First-principles data

Crystal	Functional	Remark	Result
CdTe(100) (F-43m) with an AgScSe2(10-10) (P-3m1) overlayer	r2SCAN+rVV10	-	interfacial work of separation 0.791 J m-2; minimum distance across the interface d_min 2.68 angstrom; interfacial dipole shift -0.348 eV
MgSc2S4(100) (Fd-3m) with a TlAgTe(100) (Pnma) overlayer	r2SCAN+rVV10	-	interfacial work of separation 0.810 J m-2; minimum distance across the interface d_min 2.59 angstrom; interfacial dipole shift -1.61 eV
CuBSe2(110) (I-42d) with a NdN(100) (Fm-3m) overlayer	r2SCAN+rVV10	-	interfacial work of separation 0.460 J m-2; minimum distance across the interface d_min 3.07 angstrom; interfacial dipole shift -0.550 eV
P4/mmm CoPt(101) on I4/mmm Li2CN2(101)	r2SCAN+rVV10	this method failed a lab check: work of separation	interfacial work of separation 0.73 J m-2
Im-3m K(110) on P-3m1 Ta2C(0001)	r2SCAN+rVV10	-	interfacial work of separation 1.21 J m-2; minimum distance across the interface d_min 3.23 angstrom; contact potential difference -2.62 eV
Cmcm ZrSi2(001) on P63/mmc Hf(10-11)	r2SCAN+rVV10	-	interfacial work of separation 3.87 J m-2; minimum distance across the interface d_min 2.64 angstrom; contact potential difference 0.398 eV
GaP(110) (F-43m) with a CdZnTe2(100) (P-4m2) [zincblende (110)] overlayer	r2SCAN+rVV10	-	interfacial work of separation 0.53 J m-2; minimum distance across the interface d_min 2.49 angstrom; interfacial dipole shift -0.30 eV
MgRh2O4(100) (Fd-3m) with a SrZrO3(010) (Pnma) overlayer	r2SCAN+rVV10	-	interfacial work of separation 2.24 J m-2; minimum distance across the interface d_min 2.01 angstrom; interfacial dipole shift -0.94 eV
Rb2P3(111) (Fmmm) with a Cu(111) (Fm-3m) overlayer	r2SCAN+rVV10	this method failed a lab check: work of separation	interfacial work of separation 0.764 J m-2
ZrO2(100) (Pca2_1) with a CdO(100) (Fm-3m) overlayer	r2SCAN+rVV10	-	interfacial work of separation 1.31 J m-2; minimum distance across the interface d_min 2.10 angstrom; interfacial dipole shift -1.89 eV
KLaO2(0001) (R-3m) with a SrSe(100) (Fm-3m) overlayer	r2SCAN+rVV10	-	interfacial work of separation 0.175 J m-2; minimum distance across the interface d_min 3.46 angstrom; interfacial dipole shift 0.480 eV
Fm-3m NaF(100) on P63/mmc MoS2(0001)	r2SCAN+rVV10	-	interfacial work of separation 0.254 J m-2; minimum distance across the interface d_min 3.12 angstrom; interfacial dipole shift -0.121 eV
I4/mmm Ca4P2O(110) on R-3m KLaO2(0001)	r2SCAN+rVV10	-	interfacial work of separation 0.977 J m-2; minimum distance across the interface d_min 2.30 angstrom; interfacial dipole shift 2.61 eV
Ga2O3(01-12) (R-3c) with a 4H SiC(11-20) overlayer	r2SCAN+rVV10	-	interfacial work of separation 3.80 J m-2; minimum distance across the interface d_min 1.67 angstrom; interfacial dipole shift 0.812 eV
Si(110) (Fd-3m) with a Bi2MgO6(110) (P4_2/mnm) overlayer	r2SCAN+rVV10	-	interfacial work of separation 4.35 J m-2; minimum distance across the interface d_min 1.60 angstrom
I4/mmm NbGa3(001) on Fm-3m TiN(100)	r2SCAN+rVV10	-	interfacial work of separation 1.52 J m-2; minimum distance across the interface d_min 2.13 angstrom; contact potential difference 1.57 eV